Computed values

Crystal, Symmetry, Theory, Remark, Result
trigonal GdO6VW, P-31c, PBE+U, another spin order may be lower, magnetic moment 9.0 μB per formula unit
tetragonal Au5CsNaRb3, P4mm, DFT-r2SCAN, -, net magnetic moment 0.00 μB per formula unit
GdOCl, P4/nmm, DFT-HSE06, other calculations of this phase find no net moment, net magnetic moment per formula unit 7.00 μB
Sc3MgPt2, P-3m1, DFT-r2SCAN, -, total magnetic moment 0.00 μB/formula unit
tetragonal Br2Cl4CsMnRb, I-4m2, TASK, another spin order may be lower, magnetic moment 3.00 μB per formula unit
RbMg4P3, P4/mmm, r2SCAN+rVV10, -, net moment 0.00 μB/formula unit
rhombohedral BrCuSb, R-3m, r2SCAN+rVV10, -, net magnetic moment 0.00 μB per formula unit
tetragonal Ag4Al4O18PdSi4Sr, I41/amd, DFT-r2SCAN, -, net magnetic moment 0.00 μB/formula unit
tetragonal Cl2F4SeTl2, I4/mmm, r2SCAN+rVV10, -, total magnetic moment per formula unit 0.00 μB
tetragonal BeF5Li3, P-421m, DFT-r2SCAN, -, magnetic moment per formula unit 0.00 μB
trigonal AgCdF6Ni, P-31c, DFT-r2SCAN, another spin order may be lower, total magnetic moment per formula unit 3.00 μB
trigonal AlCo7NiTa3, P3m1, DFT-HSE06, another spin order may be lower, total magnetic moment 14.76 μB per formula unit
triclinic NaSi19C18H15, P1, DFT-r2SCAN, -, magnetic moment 0.00 μB per formula unit
Mn2FeRuGe2, P-4m2, DFT-r2SCAN, -, net magnetic moment per formula unit 0.00 μB
tetragonal BaO8Ru4, I4/m, DFT-r2SCAN, -, magnetic moment 0.00 μB/formula unit
monoclinic Cl2OsRe2S4, C2/m, DFT-PBE, -, total magnetic moment 0.00 μB per formula unit
rhombohedral K4PaPu3S8, R-3m, r2SCAN+rVV10, -, net magnetic moment 17.00 μB per formula unit
monoclinic EuS6Ta2, P21/c, DFT-r2SCAN, the magnetic order is undecided, total spin moment 0.00 μB/formula unit
hexagonal GePtU, P-62m, BLYP+SOC, another spin order may be lower, magnetic moment 1.98 μB/formula unit
Cd5I8, P2/m, r2SCAN+rVV10, -, magnetic moment 0.00 μB/formula unit
rock-salt OSr, Fm-3m, PBE0, -, magnetic moment per formula unit 0.00 μB
monoclinic Ca2Li7N, P2/m, r2SCAN+rVV10, -, total magnetic moment 0.00 μB per formula unit
hexagonal Be3La2Si3Th, P63/mcm, DFT-r2SCAN, -, magnetic moment 0.00 μB per formula unit
cubic PdSbZr, F-43m, DFT-r2SCAN, -, total magnetic moment per formula unit 0.00 μB
tetragonal MnRh4Ru, P4/mmm, DFT-r2SCAN, -, total spin moment 0.00 μB/formula unit
MnV4O5, C2/m, r2SCAN+U, -, magnetic moment per formula unit 0.00 μB
monoclinic Ga4Mn2RhRu5, Cm, DFT-r2SCAN, not the ground state, total magnetic moment per formula unit 5.72 μB
RbK3Cl5, C2/m, DFT-r2SCAN, -, net magnetic moment per formula unit 0.00 μB
tetragonal BaCoO2, I-42d, DFT-r2SCAN, -, magnetic moment per formula unit 0.00 μB
trigonal Eu3Ga4Si6, P-3m1, PBE+U, another spin order may be lower, net moment 21.02 μB/formula unit
double perovskite La2LiO6Os, -, DFT-r2SCAN, -, total magnetic moment 0.00 μB per formula unit
monoclinic Cu8GdInMg3Se12Si3Te4, Pm, DFT-r2SCAN, the magnetic order is undecided, total spin moment per formula unit 7.00 μB